Calculated properties

chalcopyrite MgSiAs2 (space group I-42d) | DFT-HSE06 | unit-cell volume: 374.7 Å³ | number of formula units Z: 4
W$_{2}$S$_{3}$Se (space group Cm) | rev-vdW-DF2 | unit-cell volume: 223.9 Å³ | number of formula units Z: 2
Hf3IrN (space group Cmcm) | DFT-r2SCAN | unit-cell volume (Z = 4): 325.0 Å³
ZrAsSe (space group Immm) | MACE-MPA-0 (machine-learned potential) | unit-cell volume (Z = 4): 252.3 Å³
Rh$_{4}$Si$_{3}$As (space group Pm) | DFT-r2SCAN | unit-cell volume: 114.1 Å³ | number of formula units Z: 1 | volume per atom: 14.26 Å³
Li$_{2}$Mg$_{2}$AlP$_{3}$ (space group Imm2) | DFT-r2SCAN | unit-cell volume (Z = 2): 298.6 Å³
Ag$_{2}$SiSe$_{2}$S (space group Cmc2$_{1}$) | vdW-DF2 | unit-cell volume (24 atoms): 632.3 Å³
PdSe2 (space group Pa-3) | PET-OMat-S (machine-learned potential) | unit-cell volume: 247.8 Å³ | number of atoms in the cell: 12 | volume per atom: 20.65 Å³
cadmium niobate (Cd$_{2}$Nb$_{2}$O$_{7}$) (space group C2/m) | DFT-PBEsol | unit-cell volume: 333.1 Å³ | number of formula units Z: 2
Cs$_{3}$LiU$_{2}$Se$_{6}$ (space group C2/m) | r2SCAN+rVV10 | unit-cell volume: 772.8 Å³ | number of formula units Z: 2
CaAgTe$_{2}$ (space group P4/mmm) | DFT-r2SCAN | unit-cell volume: 116.2 Å³ | number of formula units Z: 1 | volume per atom: 29.06 Å³
Zn$_{3}$InGaO$_{6}$ (space group R3m) | DFT-r2SCAN | unit-cell volume (hexagonal axes): 387.4 Å³ | number of formula units Z: 3
K$_{4}$Pd$_{2}$S$_{5}$O (space group Cm) | SevenNet-l3i5 (machine-learned potential) | unit-cell volume (24 atoms): 539.2 Å³
ordered Hf$_{0.4}$Zr$_{0.6}$C (space group R$\bar{3}$m) | DFT-PBE | unit-cell volume (hexagonal axes): 385.7 Å³ | number of atoms in the cell: 30
half-Heusler ThNiSn | AM05 | unit-cell volume: 273.9 Å³ | number of formula units Z: 4
ordered CdSe$_{0.1}$S$_{0.1}$Te$_{0.8}$ (space group Cm) | Stillinger-Weber (force field) | unit-cell volume: 1293 Å³ | number of atoms in the cell: 40 | volume per atom: 32.33 Å³